compound	symmetry	system	functional	conduction-band effective mass [m₀]
orthorhombic Y3SbO7	Cmcm	-	DFT (r2SCAN)	0.60
WSe2	P-6m2	-1.5% biaxial strain in the (0001) plane	TM	0.46
PbMg4SeTe4	I4/mmm	-	DFT-PBEsol	0.26
tetragonal PbCa4TeSe4	I4/m	-	r2SCAN+rVV10	0.44